First-principles data

| crystal | space group | method | remark | mean altermagnetic splitting in HSE06 [eV] |
|---|---|---|---|---|
| BaMo2P3O12 | Cc | a test of r2SCAN+U's magnetic order (no splitting calculated) | - | 0.000 |
| CrSbO3 | Pnma | a study of an altermagnet's splitting in HSE06 (with r2SCAN+U's k-mesh correction) | from a coarse k-mesh | 0.043 |
| RuK2Br6 | P2_1/c | a test of r2SCAN's magnetic order (no splitting calculated) | - | 0.000 |
| Pd3F10 | C2/m | a test of r2SCAN's magnetic order (no splitting calculated) | - | 0.000 |
| LiFeF4 | Pnc2 | a study of an altermagnet's splitting in HSE06 (with r2SCAN+U's k-mesh correction) | - | 0.037 |
| Zn2VO9P2 | I4cm | HSE06 hybrid DFT | - | 0.000 |
| CoMnO5P | C2/c | a study of an altermagnet's splitting in HSE06 (with r2SCAN+rVV10's k-mesh correction) | from a coarse k-mesh | 0.061 |
| Sc7Cl12 | R3 | a test of r2SCAN's magnetic order (no splitting calculated) | - | 0.000 |
| Mn2SnO6 | P42/mnm | a test of r2SCAN+U's magnetic order (no splitting calculated) | - | 0.000 |
| VRhNiO5 | C2/c | a study of an altermagnet's splitting in HSE06 (with r2SCAN+U's k-mesh correction) | - | 0.069 |
| V2Co2O7 | Fdd2 | a study of an altermagnet's splitting in HSE06 (with r2SCAN+U's k-mesh correction) | from a coarse k-mesh | 0.055 |
| TcLi2I6 | R-3 | a test of r2SCAN+rVV10's magnetic order (no splitting calculated) | - | 0.000 |